When RbBiMnF6 (P312) is calculated with r²SCAN+U, the conduction-band density-of-states effective mass is 0.70 m0, the Nc at 300 K is 1.5e+19 cm⁻³, the separation between the lowest conduction band and the next one of the same spin is 1.76 eV, the E_CBM(opposite spin) − E_CBM is 0.09 eV, the density of states effective mass of holes is 23 m0 and the effective density of states at the valence band edge at 300 K is 2.8e+21 cm⁻³.
When lithium tantalum rhodium antimonide (LiTa₃Rh₄Sb₄) (I-42m, No. 121) is calculated with r²SCAN, the conduction-band density-of-states effective mass is 0.50 m0, the Nc at 300 K is 9e+18 cm⁻³, the CB1–CB2 separation is 0.34 eV, the effective mass of holes is 0.74 m0, the density of states effective mass of holes is 2.1 m0 and the effective density of states at the valence band edge at 300 K is 7.9e+19 cm⁻³.
We ran r²SCAN+rVV10 on In2NpBr4Cl2 (C2/m) and found that its conduction-band density-of-states effective mass is 8.8 m0, its Nc at 300 K is 6.5e+20 cm⁻³, its separation between the lowest conduction band and the next one of the same spin is 0.00 eV, its E_CBM(opposite spin) − E_CBM is 0.58 eV, its effective mass of holes is 2.1 m0 and its density of states effective mass of holes is 1.9 m0.
We ran r²SCAN on KPO2NH (R-3) and found that its conduction-band density-of-states effective mass is 0.51 m0, its Nc at 300 K is 9.3e+18 cm⁻³, its CB1–CB2 separation is 1.23 eV, its effective mass of holes is 29 m0, its density of states effective mass of holes is 24 m0 and its effective density of states at the valence band edge at 300 K is 3e+21 cm⁻³.
When zinc aluminum chromium oxide (ZnAlCrO₄) (Imma, No. 74) is calculated with r²SCAN+U, the conduction-band density-of-states effective mass is 1.6 m0, the Nc at 300 K is 5.1e+19 cm⁻³, the separation between the lowest conduction band and the next one of the same spin is 0.00 eV, the effective mass of holes is 3.1 m0, the density of states effective mass of holes is 6.1 m0 and the effective density of states at the valence band edge at 300 K is 3.8e+20 cm⁻³.
When cesium rubidium vanadium bromide (Cs₂RbVBr₆) (Fm-3m, No. 225) is calculated with r²SCAN+U+rVV10, the conduction-band density-of-states effective mass is 4.8 m0, the Nc at 300 K is 2.6e+20 cm⁻³, the separation between the lowest conduction band and the next one of the same spin is 1.17 eV, the E_CBM(opposite spin) − E_CBM is 1.19 eV, the effective mass of holes is 8.6 m0 and the density of states effective mass of holes is 7.1 m0.
When Li2O2 (R3m) is calculated with r²SCAN, the conduction-band density-of-states effective mass is 1.3 m0, the Nc at 300 K is 3.7e+19 cm⁻³, the CB1–CB2 separation is 4.78 eV, the effective mass of holes is 2.5 m0, the density of states effective mass of holes is 9.3 m0 and the effective density of states at the valence band edge at 300 K is 7.1e+20 cm⁻³.
We ran r²SCAN on LiMgInCl6 (P-31c) and found that its conduction-band density-of-states effective mass is 0.88 m0, its Nc at 300 K is 2.1e+19 cm⁻³, its CB1–CB2 separation is 0.15 eV, its effective mass of holes is 4.0 m0, its density of states effective mass of holes is 8.2 m0 and its effective density of states at the valence band edge at 300 K is 5.9e+20 cm⁻³.
When RbSrPSe4 (P21/m) is calculated with r²SCAN+rVV10, the conduction-band density-of-states effective mass is 0.76 m0, the Nc at 300 K is 1.7e+19 cm⁻³, the CB1–CB2 separation is 0.39 eV, the effective mass of holes is 1.0 m0, the density of states effective mass of holes is 3.3 m0 and the effective density of states at the valence band edge at 300 K is 1.5e+20 cm⁻³.
We ran r²SCAN on indium fluoride (InF₂) (C2/m, No. 12) and found that its conduction-band density-of-states effective mass is 0.58 m0, its Nc at 300 K is 1.1e+19 cm⁻³, its CB1–CB2 separation is 2.92 eV, its effective mass of holes is 2.9 m0, its density of states effective mass of holes is 6.1 m0 and its effective density of states at the valence band edge at 300 K is 3.8e+20 cm⁻³.
When PbAtBr₂ (C2/m, No. 12) is calculated with r²SCAN+rVV10, the conduction-band density-of-states effective mass is 5.2 m0, the Nc at 300 K is 3e+20 cm⁻³, the CB1–CB2 separation is 1.13 eV, the effective mass of holes is 1.5 m0, the density of states effective mass of holes is 4.7 m0 and the effective density of states at the valence band edge at 300 K is 2.5e+20 cm⁻³.
When Sc₆TeO₁₂ (R-3, No. 148) is calculated with r²SCAN, the conduction-band density-of-states effective mass is 3.0 m0, the Nc at 300 K is 1.3e+20 cm⁻³, the CB1–CB2 separation is 0.69 eV, the effective mass of holes is 4.4 m0, the density of states effective mass of holes is 7.4 m0 and the effective density of states at the valence band edge at 300 K is 5e+20 cm⁻³.
When lithium lutetium indium fluoride (LiLuIn₂F₆) (Fm-3m, No. 225) is calculated with r²SCAN, the conduction-band density-of-states effective mass is 1.1 m0, the Nc at 300 K is 2.8e+19 cm⁻³, the CB1–CB2 separation is 1.12 eV, the effective mass of holes is 1.8 m0, the density of states effective mass of holes is 4.3 m0 and the effective density of states at the valence band edge at 300 K is 2.2e+20 cm⁻³.
When Eu6Mg7H26 (C2/m) is calculated with r²SCAN, the conduction-band density-of-states effective mass is 0.92 m0, the Nc at 300 K is 2.2e+19 cm⁻³, the separation between the lowest conduction band and the next one of the same spin is 0.08 eV, the E_CBM(opposite spin) − E_CBM is 0.49 eV, the effective mass of holes is 16 m0 and the density of states effective mass of holes is 9.0 m0.
We ran r²SCAN+rVV10 on potassium platinum selenide (KPt₂Se₃) (R-3m, No. 166) and found that its conduction-band density-of-states effective mass is 0.80 m0, its Nc at 300 K is 1.8e+19 cm⁻³, its CB1–CB2 separation is 0.38 eV, its effective mass of holes is 1.3 m0, its density of states effective mass of holes is 3.6 m0 and its effective density of states at the valence band edge at 300 K is 1.7e+20 cm⁻³.
When Li₂(UO₂)₃(P₂O₇)₂ (P-1, No. 2) is calculated with r²SCAN, the conduction-band density-of-states effective mass is 35 m0, the Nc at 300 K is 5.3e+21 cm⁻³, the CB1–CB2 separation is 0.01 eV, the effective mass of holes is 7.1 m0, the density of states effective mass of holes is 8.0 m0 and the effective density of states at the valence band edge at 300 K is 5.7e+20 cm⁻³.
When barium tin molybdenum oxide (Ba₃Sn₂MoO₉) (C2/m, No. 12) is calculated with r²SCAN+U, the conduction-band density-of-states effective mass is 5.3 m0, the Nc at 300 K is 3.1e+20 cm⁻³, the separation between the lowest conduction band and the next one of the same spin is 0.57 eV, the effective mass of holes is 5.1 m0, the density of states effective mass of holes is 3.9 m0 and the effective density of states at the valence band edge at 300 K is 2e+20 cm⁻³.
When La₃GdO₄Br₄ (P4mm, No. 99) is calculated with r²SCAN, the conduction-band density-of-states effective mass is 28 m0, the Nc at 300 K is 3.8e+21 cm⁻³, the separation between the lowest conduction band and the next one of the same spin is 0.02 eV, the effective mass of holes is 3.1 m0, the density of states effective mass of holes is 6.0 m0 and the effective density of states at the valence band edge at 300 K is 3.7e+20 cm⁻³.
We ran r²SCAN+U on CaCe(CO₃)₂F (C2/c, No. 15) and found that its conduction-band density-of-states effective mass is 25 m0, its Nc at 300 K is 3.2e+21 cm⁻³, its separation between the lowest conduction band and the next one of the same spin is 0.00 eV, its E_CBM(opposite spin) − E_CBM is 0.85 eV, its density of states effective mass of holes is 25 m0 and its effective density of states at the valence band edge at 300 K is 3.1e+21 cm⁻³.
We ran r²SCAN on Ga₄B₆O₁₅ (R3, No. 146) and found that its conduction-band density-of-states effective mass is 0.53 m0, its Nc at 300 K is 9.7e+18 cm⁻³, its CB1–CB2 separation is 1.50 eV, its effective mass of holes is 3.7 m0, its density of states effective mass of holes is 5.6 m0 and its effective density of states at the valence band edge at 300 K is 3.4e+20 cm⁻³.
We ran r²SCAN on K₃LaSi₂O₇ (P6₃/mmc, No. 194) and found that its conduction-band density-of-states effective mass is 0.61 m0, its Nc at 300 K is 1.2e+19 cm⁻³, its CB1–CB2 separation is 0.41 eV, its effective mass of holes is 2.6 m0, its density of states effective mass of holes is 4.1 m0 and its effective density of states at the valence band edge at 300 K is 2.1e+20 cm⁻³.
When strontium bismuth iodide (Sr₄BiI₅) (C2/m, No. 12) is calculated with r²SCAN+rVV10, the conduction-band density-of-states effective mass is 0.66 m0, the Nc at 300 K is 1.3e+19 cm⁻³, the CB1–CB2 separation is 0.59 eV, the effective mass of holes is 0.74 m0, the density of states effective mass of holes is 1.6 m0 and the effective density of states at the valence band edge at 300 K is 4.9e+19 cm⁻³.
We ran r²SCAN+rVV10 on lanthanum copper telluride (LaCuTe₂) (P2/m, No. 10) and found that its conduction-band density-of-states effective mass is 0.37 m0, its Nc at 300 K is 5.7e+18 cm⁻³, its CB1–CB2 separation is 0.50 eV, its effective mass of holes is 0.63 m0, its density of states effective mass of holes is 1.1 m0 and its effective density of states at the valence band edge at 300 K is 2.7e+19 cm⁻³.
We ran r²SCAN+rVV10 on C₁₀H₁₂N₂O₄Zn (P2/c, No. 13) and found that its conduction-band density-of-states effective mass is 7.6 m0, its Nc at 300 K is 5.3e+20 cm⁻³, its CB1–CB2 separation is 0.00 eV, its effective mass of holes is 8.1 m0, its density of states effective mass of holes is 7.4 m0 and its effective density of states at the valence band edge at 300 K is 5e+20 cm⁻³.